monoclinic CsSbO2 in C2/c by r2SCAN+rVV10 → unit cell volume (16 atoms) 369.1 Å³, volume per atom 23.07 Å³
orthorhombic NaSrCaF5 in P2_12_12_1 by r²SCAN → unit-cell volume 448.6 Å³, number of atoms in the cell 32